Simulation summary

## PbSb2O6 (C2/m)
DFT-r2SCAN results
unit cell volume (Z = 2): 274.2 Å³

## Bi2O2S (bismuth oxysulfide) (I4/mmm, No. 139)
DFT-PBE results
unit cell volume: 185.1 Å³
number of atoms in the cell: 10

## ScLiRb2H6 (Fm-3m, No. 225)
DFT-r2SCAN results
cell volume V: 607.4 Å³
number of formula units Z: 4

## Ni6FeMn (P4/mmm, No. 123)
MEAM (force field) results
cell volume (Z = 2): 180.2 Å³

## Hg2CdTe3 (P-3m1)
DFT-r2SCAN results
conventional cell volume (Z = 1): 169.5 Å³

## PtLa2P2 (P63/mmc, No. 194)
DFT-r2SCAN results
volume of the unit cell (10 atoms): 237.8 Å³
volume per atom: 23.78 Å³

## AlAg3Te3 (C2221, No. 20)
r2SCAN+rVV10 results
unit-cell volume (Z = 4): 777.6 Å³

## Sn2HfS2Se4 (P3m1, No. 156)
r2SCAN+rVV10 results
unit cell volume (9 atoms): 223.5 Å³

## BiCsN (C2/m, No. 12)
r2SCAN+rVV10 results
unit-cell volume (Z = 4): 414.1 Å³
volume per atom: 34.51 Å³

## ordered Mg0.25Zn0.75O (P-4m2, No. 115)
DFT (LDA) results
cell volume V: 90.23 Å³
number of atoms in the cell: 8
volume per atom: 11.28 Å³

## double perovskite barium iron molybdate (Fm-3m, No. 225)
SevenNet-0 (machine-learned potential) results
unit-cell volume: 562.1 Å³
number of formula units Z: 4

## NbAu3SeTe3 (R3m, No. 160)
DFT-r2SCAN results
unit cell volume (hexagonal axes): 722.8 Å³
number of atoms in the cell: 24
volume per atom: 30.12 Å³

## SrGaO4B (Pccn, No. 56)
DFT-r2SCAN results
unit cell volume (56 atoms): 796.3 Å³

## ordered Sn0.375Si0.625 (R3m, No. 160)
DFT-HSE06 results
volume of the conventional unit cell (hexagonal axes): 602.3 Å³
number of atoms in the cell: 24

## AlIn3O6 (R3, No. 146)
DFT-PBE results
cell volume V (hexagonal axes): 358.3 Å³
number of formula units Z: 3
volume per atom: 11.94 Å³

## Pt3Au2CuSn6 (P-3m1)
rSCAN results
volume of the unit cell: 249.7 Å³
number of atoms in the cell: 12

## α-PbO2-type tin dioxide
DFT-PBEsol results
unit cell volume (12 atoms): 143.2 Å³

## BiInNi3 (P-6m2, No. 187)
DFT-r2SCAN results
unit cell volume (5 atoms): 81.24 Å³

## InAlGa2O6 (R3)
PW91 results
cell volume (hexagonal axes, 30 atoms): 312.2 Å³

## HfSi2GeO8 (P2/m, No. 10)
DFT-PBE results
volume of the conventional unit cell (12 atoms): 115.1 Å³
volume per atom: 9.588 Å³

## BiYbLi (P63mc, No. 186)
r2SCAN+rVV10 results
volume of the conventional unit cell (Z = 8): 589.2 Å³
volume per atom: 24.55 Å³

## V2O6As (P212121, No. 19)
r2SCAN+U results
volume of the conventional unit cell: 398.5 Å³
number of atoms in the cell: 36

## ordered Ga0.2Al0.8P0.4As0.6 (Imm2, No. 44)
DFT-HSE06 results
unit cell volume: 436.7 Å³
number of atoms in the cell: 20
volume per atom: 21.83 Å³

## NbSeBr3 (P2/c, No. 13)
DFT-r2SCAN results
conventional cell volume (Z = 4): 610.6 Å³